Simulation summary

tetragonal Sc-Zr-Bi compound ScZrBi (P4/nmm) | PBEsol+SOC | ωp: 3.3 eV | rms electron speed at EF: 0.33 ×10⁶ m/s | spin-summed Fermi-level DOS: 0.94 per eV per atom | λep: 0.47 | λtr: 0.49 | λtr-weighted median phonon energy: 15 meV